Calculated properties

Q: What does r2SCAN give for zeta-MnZn13?
A: The Mn-3d N(EF) per eV per Mn atom is 0.82 and the Zn-3d N(EF) per eV per Zn atom is 0.006.

Task: estimate the r²SCAN+rVV10 result for the trigonal Ta2C (01-11)/hexagonal K3As (10-10) interface, fit 2 (remark: this method failed a lab check: work of separation).
Answer: work of interfacial separation 1.20 J/m2

Task: estimate the PET-MAD-S 1.6 (machine-learned potential) result for Hf2Ge (space group I4/mcm, no. 140) (uniaxial strain ε = -0.5% along [110]).
Answer: energy difference ΔE with respect to the unstrained lattice 0.345 meV per atom and uniaxial stress (tension positive) -1.088 GPa

Task: estimate the r2SCAN result for MnIr3 (space group P63/mmc, no. 194).
Answer: largest sphere-integrated spin magnetisation 3.32 μ_B